First-principles data

formula & space group & case & method & result \\
\hline
In$_2$S$_5$ & Cc, monoclinic & electrons & r2SCAN+SOC & thermopower at 600 K for a doping level of 1e+18 cm⁻³ -450 μV K⁻¹; thermopower at 600 K for a doping level of 1e+19 cm⁻³ -257 μV K⁻¹; thermopower at 600 K for a doping level of 1e+20 cm⁻³ -98 μV K⁻¹ \\
SrPdAs & I4$_1$md, tetragonal & - & r2SCAN meta-GGA & calculated VBM–CBM gap 0.00 eV \\